Calculated properties

Task: estimate the PBEsol result for Ca1 Hg2 Na3 (P6/mmm, no. 191).
Answer: total spin moment 0.00 μB/formula unit

Task: estimate the LDA (VWN) result for Al3 Co4 Si1 (Im3̄m, no. 229) (remark: other calculations of this phase find no net moment).
Answer: total spin moment 1.02 μB/formula unit

Task: estimate the r2SCAN+rVV10 result for B2 Ca1 Rh2 (Fddd, no. 70).
Answer: total spin moment 0.00 μB/formula unit

Task: estimate the r2SCAN result for LiAgF3 (Cmmm).
Answer: total spin moment 0.00 μB/formula unit

Task: estimate the r2SCAN result for Nb3 Rb1 Se3 (P2₁/m, no. 11) (remark: the magnetic order is undecided).
Answer: total spin moment 0.25 μB/formula unit

Task: estimate the HISS result for AlCoIrNi (Pmmm) (remark: doubtful: it relaxed to a cell whose proportions differ from the given one's by over 8%; another spin order may be lower).
Answer: total spin moment 2.85 μB/formula unit

Task: estimate the r2SCAN result for SrFeO₃ (strontium ferrate(IV)) (R3̄m, no. 166).
Answer: total spin moment 3.5 μB/formula unit

Q: What does r2SCAN give for Co3 Ni2 V1 (C2/m, no. 12) (remark: doubtful; another spin order may be lower)?
A: The total spin moment is 4.13 μB/formula unit.

Q: What does r2SCAN give for Ag11AuV12F72 (P2/m)?
A: The total spin moment is 0.00 μB/formula unit.

Task: estimate the r2SCAN+rVV10 result for SrAg2F4 (P4/nmm).
Answer: total spin moment 0.00 μB/formula unit

Q: What does r2SCAN+rVV10 give for In3 Nb1 S6 (R3̄m, no. 166) (remark: the magnetic order is undecided)?
A: The total spin moment is 1.07 μB/formula unit.

Task: estimate the PBEsol result for Co2 Ni5 Pt1 (P4/mmm, no. 123) (remark: another spin order may be lower).
Answer: total spin moment 7.35 μB/formula unit

Q: What does r2SCAN+rVV10 give for Cd1 O1 P1 Pr1 (R3̄m, no. 166) (remark: 4f moments left out)?
A: The total spin moment is 0.00 μB/formula unit.

Task: estimate the LDA (VWN) result for Au2 Sn1 U1 (R3̄m, no. 166).
Answer: total spin moment 0.00 μB/formula unit

Task: estimate the r2SCAN result for BaAgF4 (I4/mcm).
Answer: total spin moment 0.00 μB/formula unit

Q: What does PBE give for chalcopyrite silver aluminum diselenide?
A: The total spin moment is 0.00 μB/formula unit.